| Crystal | Symmetry | Case | Method | Remark | Result | experiment |
|---|---|---|---|---|---|---|
| In2PSb | I-42d | - | r²SCAN | - | a-axis lattice constant 6.236 Å; lattice constant c 12.38 Å; mass density 5.275 g cm⁻³; mean nearest-neighbour distance 2.639 Å | - |
| Mg3WN3 | Cmcm, orthorhombic | - | r²SCAN + SOC | The undoped crystal's own electrons and holes change the coefficient by 10 μV/K or more up to 10²⁰ per cm³ at 300 K, up to 10²⁰ at 600 K and up to 10²¹ at 900 K, and the second set's often at heavier doping and lower temperature too. Those values, of which some even have their sign reversed, hang on the overlap, and on giving electrons and holes the same relaxation time. r2SCAN can close a real gap | thermoelectric power of the undoped crystal parallel to the c axis at 300 K 2 μV K⁻¹; thermoelectric power of the undoped crystal parallel to the c axis at 600 K -3 μV K⁻¹; thermoelectric power of the undoped crystal parallel to the c axis at 900 K -6 μV K⁻¹ | - |
| Cmcm Ta3N5(001) on F-43m AlSb(110) | - | - | r²SCAN+rVV10 with HSE06 band edges | - | valence band discontinuity ΔE_v (positive if higher in Ta3N5) -2.02 eV; conduction band discontinuity ΔE_c (positive if higher in Ta3N5) -1.33 eV | - |
| Fm-3m NbN(100)/Fm-3m TiN(100) interface, fit 2 | - | - | r²SCAN+rVV10 | - | ideal work of separation (W_sep) 1.14 J/m^2; minimum distance across the interface d_min 2.02 Å; work function difference (NbN minus TiN) 0.370 eV | - |
| Hf2TiO6 | P4_2/mnm, tetragonal | at 600 K | r²SCAN | - | lattice thermal conductivity along the a axis within a single 100 nm grain 2.9 W/(m K); lattice thermal conductivity along the b axis within a single 100 nm grain 2.9 W/(m K); lattice thermal conductivity κ_L of an individual 100 nm crystallite along the c axis 3.3 W/(m K) | - |
| ordered Sc2Ge0.75Si0.25Te | R-3m, rhombohedral | - | r²SCAN | - | Im ε_inter at ħω = 3 eV 12; Im ε_inter at ħω = 5 eV 7.5 | - |
| wurtzite CoO | - | - | r²SCAN+U | - | maximum phonon frequency 573 cm⁻¹; mean phonon frequency 321 cm⁻¹; equivalent Debye temperature for the first phonon frequency moment 616 K; largest frequency gap in the phonon band structure 143 cm⁻¹; ZPVE 59.7 meV/atom; specific heat c_v at 298 K 0.530 J/(g K) | CoO (NaCl type, Fm-3m): Debye temperature 514 K (from elastic constants) |
| Ti7Rh | Immm, orthorhombic | - | r²SCAN | - | atomic volume 16.5 Å3/atom | - |